{"compound": "Mg3O5Se", "space_group": "P-1", "method": "r2SCAN+rVV10", "unit-cell volume (Z = 8) [Å³]": 799.2}
{"compound": "half-Heusler ScPtSb", "space_group": "F-43m", "method": "GGA-PBEsol", "unit-cell volume (12 atoms) [Å³]": 251.0, "volume per atom [Å³]": 20.92}
{"compound": "Co3Zr3GeSi2", "space_group": "P-62m", "method": "r2SCAN meta-GGA", "unit-cell volume (Z = 1) [Å³]": 136.7}
{"compound": "NaBaIn2GaP4", "space_group": "P-42m", "method": "PET-MAD-S 1.6 (machine-learned potential)", "unit-cell volume [Å³]": 249.6, "number of atoms in the cell": 9}
{"compound": "NiPdPtFe3", "space_group": "Pm", "method": "EAM (force field)", "unit-cell volume [Å³]": 74.38, "number of formula units Z": 1}
{"compound": "Ba2SrAu", "space_group": "Amm2", "method": "HSE06 hybrid DFT", "unit-cell volume (8 atoms) [Å³]": 394.7}
{"compound": "Al2Pt2LaSc", "space_group": "P-3m1", "method": "mBEEF", "unit-cell volume [Å³]": 119.8, "number of atoms in the cell": 6}
{"compound": "Pt5RhO8", "space_group": "P-4m2", "method": "GGA-PBEsol", "unit-cell volume (Z = 1) [Å³]": 171.8}
{"compound": "Sn3PtTa2", "space_group": "P-3m1", "method": "r2SCAN meta-GGA", "unit-cell volume [Å³]": 1766, "number of atoms in the cell": 72, "volume per atom [Å³]": 24.53}
{"compound": "GaSc2N3", "space_group": "Immm", "method": "GGA-PBEsol", "unit-cell volume (Z = 2) [Å³]": 127.6}
{"compound": "PbCl2-type ThS2", "space_group": "Pnma", "method": "r2SCAN meta-GGA", "unit-cell volume (Z = 4) [Å³]": 271.6}
{"compound": "L12 Pd3Fe", "space_group": "Pm-3m", "method": "GGA-PBEsol", "unit-cell volume [Å³]": 55.98, "number of atoms in the cell": 4}